With DFT (r2SCAN), we obtain for Ca3Al2Ge4 (C2/m) a total solar absorptance of an opaque surface of 50 %, a T<sub>lum</sub> (film thickness 10 nm) of 20 %, a spectral width of the indefinite-permittivity range of 0.00 eV and an absorptive part ε<sub>2</sub> of the interband dielectric function averaged from 800 to 2500 nm of 7.9. Calculations on a Cd-site vacancy in CdZn<sub>3</sub>Te<sub>4</sub> (P-43m) (growth conditions most conducive to defect formation) with r2SCAN+rVV10 with HSE06 band edges yield an energy of formation for net charge -2 with the electron chemical potential at the VBM of 2.57 eV. With DFT (r2SCAN), we obtain for Sc<sub>2</sub>CrRu<sub>5</sub>B<sub>2</sub> (P4/mbm) an absorptive part ε<sub>2</sub> of the interband dielectric function averaged from 800 to 2500 nm of 40. Calculations on CaAg<sub>5</sub>In<sub>7</sub> (Imm2) with DFT (r2SCAN) yield a DOS at E<sub>F</sub> of 0.29 per eV per atom.